Calculated properties

When AgRhSr2 (P21/m) is calculated with r2SCAN, the states at the Fermi level per eV per atom of its element (Sr 4d) is 0.23, the states at the Fermi level per eV per atom of its element (Rh 4d) is 0.40 and the states at the Fermi level per eV per atom of its element (Ag 4d) is 0.027.

When CuTiZr (P4/mmm) is calculated with r2SCAN, the bulk modulus is 122 GPa.

We ran r2SCAN on ScSnF7 (P21) and found that its hole mass (along b) is 5.3 m_e and its hole mass (at 21° from a) is 43 m_e.

We ran r2SCAN on NiMg2LaSr (P4/mmm) and found that its field gradient Vzz (Sr) is 1.19 ×10²¹ V/m², its field gradient's asymmetry (Sr) is 0.00, its quadrupole coupling size (Sr) is 8.79 MHz, its highest NQR line (Sr) is 1.46 MHz, its field gradient Vzz (La) is 4.01 ×10²¹ V/m² and its field gradient's asymmetry (La) is 0.00.

We ran r2SCAN on Cd3O2S (Cc) and found that its gap slope with pressure is 9.5 meV/GPa, its calculated gap slope with log volume is -0.84 eV, its calculated least direct gap slope with log volume is -0.84 eV and its hydrostatic bulk modulus is 87.7 GPa.

When Al3ScO6 (Pna21) is calculated with r2SCAN, the volume is 9.8 Å³/atom.

We ran r2SCAN on Ti2Mn3Al (P4/mmm) and found that its electrons per atom (filled shells, Ti 3d) is 3.0, its band centre from the Fermi level (filled shells, Ti 3d) is -1.60 eV, its electrons per atom (filled shells, Mn 3d) is 5.8, its band centre from the Fermi level (filled shells, Mn 3d) is -2.39 eV, its electrons per atom (filled shells, Al 3p) is 2.6 and its band centre from the Fermi level (filled shells, Al 3p) is -3.43 eV.

When NbPt (Pmma) is calculated with r2SCAN, the cohesive energy with spin-orbit coupling is 6.43 eV/atom.

When Zn5Ca (10-11) (P6/mmm) (terminated by a half layer of Zn over Zn and CaZn2) is calculated with r2SCAN, the outer atoms move out from slab middle (Zn) is -0.16 Å.

When Cu3Pd6Ni2 (P-1) is calculated with r2SCAN, the nearest neighbours (Ni–Pd) is 2.55 Å and the nearest neighbours (Pd–Cu) is 2.56 Å.

When Ga2Zn2Au3 (C2/m) is calculated with r2SCAN, the absorption of a small sphere in water (400 to 700 nm) is 13 μm²/μm³ and the absorption of a small sphere in water (700 to 1350 nm) is 2.8 μm²/μm³.

We ran r2SCAN+U on Cu2MnZr8P12O48 (P-1) and found that its field gradient Vzz (Cu) is -7.88 ×10²¹ V/m², its field gradient's asymmetry (Cu) is 0.45, its quadrupole coupling size (Cu) is 41.9 MHz, its highest NQR line (Cu) is 21.6 MHz, its field gradient Vzz (Mn) is -3.39 ×10²¹ V/m² and its field gradient's asymmetry (Mn) is 0.08.

When OsY7Br12 (R-3) is calculated with r2SCAN+rVV10, the net spin moment (with spin-orbit coupling) is 0.92 μB per formula unit.

We ran r2SCAN+rVV10 on Ac2SrS4 (I-42d) and found that its energy above hull is 0.0 meV/atom, its cohesive energy is 5.69 eV/atom, its density is 6.12 g/cm³ and its formation energy with spin-orbit coupling is -2.558 eV/atom.

We ran r2SCAN on Ga3InMg4Ba2 (P-4m2) and found that its permittivity at 633 nm (ε1) is 1.4 and its permittivity at 633 nm (ε2) is 13.

When K2CsOCl (P4/mmm) is calculated with r2SCAN+rVV10, the electron mass (in the ab plane) is 0.46 m_e and the electron mass (along c) is 0.42 m_e.